NiPd6InTe (P4/mmm)
functional: r2SCAN
remark: the magnetic order is undecided
maximum on-site magnetic moment: 1.31 Bohr magnetons
μ_0M_s: 0.09 T
magnitude of the spin polarisation P at the Fermi energy: 0.00 %